{"compound": "monoclinic W5Mo", "space_group": "C2/m, #12", "method": "r2SCAN", "plasma energy ħω_p [eV]": 7.23, "root-mean-square Fermi velocity [×10⁵ m/s]": 8.90, "ρ_0λ product [×10⁻¹⁶ Ω m²]": 8.90, "minimum unscreened plasma frequency [eV]": 7.15, "largest principal plasma frequency [eV]": 7.32, "electrical resistivity times electron mean free path (ρ·λ) for transport along the best axis [×10⁻¹⁶ Ω m²]": 8.57}
{"compound": "hexagonal EuHg3", "space_group": "P63/mmc, #194", "system": "neutral missing europium atom, Eu-rich", "method": "r2SCAN", "energy of formation [eV]": 2.13}
{"compound": "HgTa2O6", "space_group": "Pbcn", "method": "r2SCAN", "crystal density [g/cm³]": 9.35, "formation energy with respect to competing phases [meV atom⁻¹]": 36, "energy of cohesion [eV per atom]": 6.20}
{"compound": "α-quartz SiO2", "system": "boron-copper pair (B_Si–Cu_i)", "method": "HSE06", "metastable (0/-1) charge transition level above the VBM [eV]": 7.15, "metastable (0/-1) charge transition level below the CBM [eV]": 0.64}
{"compound": "orthorhombic BaCaV2O7 (101) surface", "space_group": "Pnma, #62", "system": "top layer a half-occupied layer of O, then O, VO, O, BaVO2, a half-occupied layer of O and O", "method": "r2SCAN", "specific surface energy [J/m2]": 0.61}
{"compound": "orthorhombic LiInF4", "space_group": "Pbcn, #60", "method": "r2SCAN", "V_zz(Li) [×10²¹ V/m²]": -0.06, "η of the EFG at Li": 0.71, "magnitude of e²qQ/h at the Li site [MHz]": 0.058, "highest nuclear quadrupole resonance frequency of lithium [MHz]": 0.031, "V_zz(In) [×10²¹ V/m²]": 5.94, "η of the EFG at In": 0.63}
{"compound": "tetragonal Zr2Ni2Ge", "space_group": "P4/mbm, #127", "method": "r2SCAN", "interband part of Im ε(ω) at a photon energy of 0.5 eV": 40, "interband part of Im ε(ω) at a photon energy of 0.75 eV": 35, "interband part of Im ε(ω) at a photon energy of 1 eV": 43, "interband part of Im ε(ω) at a photon energy of 1.25 eV": 40, "interband part of Im ε(ω) at a photon energy of 1.5 eV": 28, "interband part of Im ε(ω) at a photon energy of 2 eV": 22}
{"compound": "orthorhombic CaMn2PN", "space_group": "Cmcm, #63", "method": "r2SCAN", "m*_DOS (electrons) [mₑ]": 2.3, "300 K effective density of conduction-band states N_C [cm^-3]": 8.6e+19, "gap to the next-higher conduction band in the same spin channel [eV]": 0.14, "effective mass (holes) [mₑ]": 0.73, "m_h* (DOS) [mₑ]": 2.0, "valence band effective density of states N_v at 300 K [cm^-3]": 6.9e+19}
{"compound": "triclinic BiNiNbO5", "space_group": "P-1, #2", "method": "r²SCAN+U", "remark": "Some of its fitted couplings may be false, so none of these values can be relied on", "AFM–PM transition temperature T_N [K]": 4.8, "mean-field ordering temperature [K]": 10, "Curie–Weiss θ [K]": 0.46, "magnon bandwidth W [meV]": 3.9, "maximum spin-wave velocity [km s⁻¹]": 0.80, "minimum magnon velocity v_min [km s⁻¹]": 0.35}
{"compound": "monoclinic Pb2HfGeN4", "space_group": "Cm, #8", "system": "on the lattice of Sn2HfGeN4", "method": "r2SCAN", "remark": "without LO-TO splitting", "highest optical phonon frequency at Γ [cm-1]": 851}
{"compound": "orthorhombic YAsS", "space_group": "Pnma, #62", "method": "r²SCAN + spin-orbit coupling", "remark": "The undoped crystal's own electrons and holes change the coefficient by 10 μV/K or more up to 10¹⁹ per cm³ at 300 K, up to 10¹⁹ at 600 K and up to 10²⁰ at 900 K, and the second set's often at heavier doping and lower temperature too. Those values, of which some even have their sign reversed, hang on the gap, and on giving electrons and holes the same relaxation time. r2SCAN usually makes a gap too narrow", "Seebeck coefficient S of the undoped material at 300 K [μV/K]": -79, "Seebeck coefficient S of the undoped material at 600 K [μV/K]": -69, "Seebeck coefficient S of the undoped material at 900 K [μV/K]": -69}
{"compound": "Sn2SeTe", "system": "sheet", "method": "r2SCAN", "valence band maximum below the vacuum level [eV]": 4.01}